Computed values

r2SCAN+U predicts that Cr(PO4)F (space group No. 15) (evaluated at temperature T = 600 K) has a 50% thermal conductivity accumulation frequency of 96 1/cm and a 90% thermal conductivity accumulation frequency of 342 1/cm.
the Boltzmann equation for a metal (on r2SCAN's electron-phonon coupling, with PBEsol's spin-orbit correction) gives Hf2AlN MAX phase an electron mean free path λ at room temperature (r2SCAN, with any SOC correction) of 8.3 nm, a phonon-limited electrical resistivity at room temperature (r2SCAN, including any spin-orbit correction) of 20.13 micro-ohm cm, a line resistivity at 8 nm linewidth and 300 K (square cross-section, r2SCAN with any spin-orbit coupling correction) of 32.0 micro-ohm cm, a r2SCAN Drude scattering time τ of electrons at room temperature, including any SOC correction of 13.4 fs, a resistivity anisotropy ρ_max/ρ_min (r2SCAN, with any spin-orbit correction) of 1.53 and a ρ_ph(300 K) along the best-conducting direction (r2SCAN, SOC-corrected where applicable) of 17.81 micro-ohm cm.
DFT (r2SCAN) gives the zirconium vanadium ruthenium boride Zr2VRu5B2 (space group No. 127) a V_zz(Zr) of 5.61 ×10²¹ V/m², a Zr quadrupolar asymmetry parameter η_Q of 0.71, an absolute value of eQV_zz/h at the zirconium nucleus of 23.9 MHz, a highest Zr NQR frequency of 6.62 MHz, a V_zz(V) of -0.46 ×10²¹ V/m² and a V quadrupolar asymmetry parameter η_Q of 0.00.
DD-RSH-CAM predicts that O vacancy in Rb2K2OI2 (space group I4/mmm) (remark: further charges may be stable) has an ε(+2/+1) − E_v of 1.84 eV, an E_c − ε(+2/+1) of 2.58 eV, an ε(+1/0) − E_v of 3.52 eV and an E_c − ε(+1/0) of 0.91 eV.
DFT (r2SCAN) gives ZrZn5 (space group P6/mmm) a N(E_F) of 0.33 per eV per atom.
DFT (PBEsol) gives the calcium lanthanum tantalum oxide Ca2LaTaO6 (space group No. 12) (remark: without LO-TO splitting) a maximum zone-center phonon frequency (no LO-TO splitting) of 762 1/cm.
DFT (r2SCAN) predicts that TaMo3Fe8 intermetallic (space group No. 156) has a NN Fe–Fe separation of 2.37 angstrom, a Mo–Fe nearest-neighbor distance of 2.76 angstrom and a Ta–Fe nearest-neighbor distance of 2.81 angstrom.
DFT (r2SCAN) predicts that V6MnFe5 intermetallic (space group No. 71) has a V/N of 12.9 A^3/atom.